DFT results

Ba3Gd4O9 [R32]
functional: r²SCAN
unit cell volume (hexagonal axes, Z = 3): 850.1 Å³

BaPb(CO3)2 [Pm]
functional: r²SCAN
unit cell volume: 148.7 Å³
number of formula units Z: 1
volume per atom: 14.87 Å³

ZrHf2S3Te3 [No. 156]
functional: rVV10
unit cell volume (9 atoms): 241.8 Å³

cubic Ag3PO4
functional: r2SCAN+rVV10
unit cell volume: 214.2 Å³
number of formula units Z: 2

Ca2PdNbO6 [P21/m]
functional: r²SCAN
unit cell volume: 241.8 Å³
number of formula units Z: 2

cadmium zinc sulfide (CdZnS2) [No. 164]
functional: rev-vdW-DF2
unit cell volume: 178.4 Å³
number of atoms in the cell: 8

pyrite-type SiP2
functional: GGA-PBEsol
unit cell volume: 184.3 Å³
number of formula units Z: 4

Zr2GeN4 [Pmma]
functional: HSE
unit cell volume: 172.8 Å³
number of formula units Z: 2
volume per atom: 12.34 Å³